crystal; space group; system; method; result
CsRbS2; Pmmn; interstitial H; the study of a defect (r²SCAN+rVV10, against HSE06's band edges); defect's formation energy in mid-gap, under the growth that favours it 0.88 eV
Li₅NBr₂; Immm; interstitial H atom (Hᵢ); the study of a defect (r²SCAN, against HSE06's band edges); "defect's formation energy in mid-gap, under the growth that favours it 0.05 eV; formation energy of interstitial H⁺ at the valence-band top -1.62 eV"
LaAlH6; R-3m; Be on Al's site; the study of a defect (r²SCAN, against HSE06's band edges); defect's formation energy in mid-gap, under the growth that favours it 0.89 eV
Be₃Te₂IBr; I-42d; Li atom occupying a Be lattice site (LiBe); the study of a defect (r²SCAN, against HSE06's band edges, with one trapped carrier's self-interaction removed); defect's formation energy in mid-gap, under the growth that favours it 0.47 eV
lead platinum titanium oxide Pb₄PtTi₃O₁₂; R3c; Tl atom occupying a Pb lattice site (TlPb); the study of a defect (r²SCAN, against HSE06's band edges); "defect's formation energy in mid-gap, under the growth that favours it 1.08 eV; defect's classical barrier to capture 0.22 eV"
CsGaSe₂-mC16; C2/c; Zn atom occupying a Ga lattice site (ZnGa); the study of a defect (r²SCAN+rVV10, against HSE06's band edges, with one trapped carrier's self-interaction removed); defect's formation energy in mid-gap, under the growth that favours it -0.11 eV